First-principles data

- Li2Mo3F20 (P-3, #147): r²SCAN+U+rVV10 unit cell volume (25 atoms) 326.5 Å³
- Sn11AsS24 (R-3, #148): r²SCAN+rVV10 unit cell volume (hexagonal axes, Z = 3) 2472 Å³
- Ti2SnMoS8 (C2/m): GGA-PBEsol unit cell volume 476.0 Å³, number of formula units Z 2, volume per atom 19.83 Å³
- cerium tetrabromide (CeBr4) (C2/m, #12): r²SCAN+rVV10 unit cell volume 676.4 Å³, number of atoms in the cell 20
- BaSrLuBiO6 (P2_1, #4): r²SCAN unit cell volume 300.8 Å³, number of formula units Z 2
- TiMoSi4C6 (Pmm2, #25): r²SCAN-L unit cell volume 134.7 Å³, number of formula units Z 1
- MgZnO2 (Pmc21): GGA-PBE unit cell volume 98.18 Å³, number of atoms in the cell 8
- Ti3ZrO8 (I-42m, #121): GGA-PBEsol unit cell volume 242.9 Å³, number of atoms in the cell 24
- gupeiite (triiron silicide): GGA-PBE unit cell volume (16 atoms) 177.8 Å³
- Mg2Zn5S7 (R3m, #160): r²SCAN unit cell volume (hexagonal axes, Z = 3) 858.1 Å³, volume per atom 20.43 Å³
- La2Ni2Zn (Immm, #71): GGA-PBEsol unit cell volume 195.5 Å³, number of atoms in the cell 10, volume per atom 19.55 Å³
- C15 LaNi2: PET-OMAD-S (machine-learned potential) unit cell volume (Z = 8) 378.6 Å³, volume per atom 15.77 Å³